With HSE06, we obtain for NiC2N2SeS [Cm] (remark: another spin order may be lower) a magnetic moment per formula unit of 2.00 μB.
Calculations on Sn2CeMg [I-42m] with TASK yield a magnetic moment per formula unit of 0.97 μB.